Simulation summary

1. SnCd4Se4Te [R3m]: r²SCAN+rVV10 formation enthalpy -0.56 eV per atom
2. Ag2CaSnCl6 [R3]: revTPSS (remark: doubtful: it includes the strain energy of another functional's geometry) formation enthalpy -1.16 eV per atom
3. Cr3Re4 [I4/mmm]: r²SCAN+rVV10 (remark: doubtful: it includes the strain energy of another functional's geometry) formation enthalpy 0.16 eV per atom
4. LaSbO4 [Pbcn]: HSE06 hybrid DFT formation enthalpy -2.43 eV per atom